{"formula": "AgPt2Se3", "sg": "P-3m1, No. 164", "xc": "r²SCAN", "bulk elastic modulus [GPa]": 63}
{"formula": "La4PtIn12", "sg": "Im-3m, No. 229", "xc": "r²SCAN", "bulk elastic modulus [GPa]": 63}
{"formula": "LiCuInAlTe2S2", "sg": "P1", "xc": "GGA-PBEsol", "bulk elastic modulus [GPa]": 48}
{"formula": "EuMnSbF", "sg": "P4/nmm, No. 129", "xc": "r²SCAN", "bulk elastic modulus [GPa]": 50}
{"formula": "rhenium tetraboride", "sg": "P63/mmc, No. 194", "xc": "PBE+D3", "bulk elastic modulus [GPa]": 324}
{"formula": "potassium tetrachromate", "sg": "Pc, No. 7", "xc": "r²SCAN", "bulk elastic modulus [GPa]": 16}
{"formula": "La2NiIrB2N2", "sg": "P-4m2, No. 115", "xc": "r²SCAN", "bulk elastic modulus [GPa]": 179}
{"formula": "MgRu2Al3", "sg": "P4/mmm, No. 123", "xc": "r²SCAN", "bulk elastic modulus [GPa]": 130}
{"formula": "pyrite-type PdN2", "sg": "Pa-3", "xc": "r²SCAN", "bulk elastic modulus [GPa]": 70}
{"formula": "TlRe3S4Cl2", "sg": "P-1, No. 2", "xc": "r2SCAN+rVV10", "bulk elastic modulus [GPa]": 26}
{"formula": "Y4Fe2InGe4", "sg": "C2/m", "xc": "r²SCAN", "bulk elastic modulus [GPa]": 86}
{"formula": "ZnGaSbTe", "sg": "R3m", "xc": "r2SCAN+rVV10", "bulk elastic modulus [GPa]": 54}